- Pb₂PtO₄ (Pbam, orthorhombic): r²SCAN unit cell volume (Z = 4) 462.3 Å³
- TaCo (P6₃/mmc, hexagonal): PET-OMat-S (machine-learned potential) unit cell volume 169.9 Å³, number of formula units Z 6, volume per atom 14.16 Å³
- Sc₃MgIn (Cmcm, orthorhombic): r2SCAN+rVV10 cell volume V 456.8 Å³, number of formula units Z 4
- Hg₃PAs (P-6m2, hexagonal): PBE+D3 cell volume V 131.4 Å³, number of atoms in the cell 5
- C₂₀H₈Cl₄N₂ (P2₁/c, monoclinic): rVV10 conventional cell volume (68 atoms) 786.1 Å³
- ZrMg₅ (P2/m, monoclinic): r²SCAN volume of the unit cell (Z = 1) 133.2 Å³, volume per atom 22.20 Å³
- NaLaO₂ (sodium lanthanum oxide) (R-3m, rhombohedral): PBEsol unit cell volume (hexagonal axes) 191.2 Å³, number of atoms in the cell 12
- Ta₄Rh₃Au₅ (Cm, monoclinic): HSE06 volume of the unit cell (24 atoms) 393.0 Å³
- ScPdAg₂ (Pmmn, orthorhombic): r²SCAN volume of the unit cell (8 atoms) 137.8 Å³, volume per atom 17.22 Å³
- MnRhCoAl (P42/mmc): MACE-MPA-0 (machine-learned potential) conventional cell volume 103.7 Å³, number of atoms in the cell 8
- PdSb2 (Fm-3m): r²SCAN cell volume V (12 atoms) 286.4 Å³
- La₂Ni₄AuGe₃ (P-4m2, tetragonal): r²SCAN unit cell volume 174.9 Å³, number of atoms in the cell 10